band alignment in G0W0 (on r2SCAN's bands) predicts that a (001)-oriented surface of Sr₄AlTi₂NbO₁₂ (I4/mmm) (remark: from the mean of two faces 2.4 eV apart) has an E_vac − E_VBM at the G0W0 level of 6.31 eV and an electron affinity χ of the lowest-energy surface from G_0W_0 of 2.38 eV.

band alignment in G0W0 (on r2SCAN's bands) gives a (110)-oriented surface of Sc₃Si₆N₁₁ (P4bm) (atoms: as cut) an E_vac − E_VBM at the G0W0 level of 5.41 eV and a surface EA (G0W0) of 1.16 eV.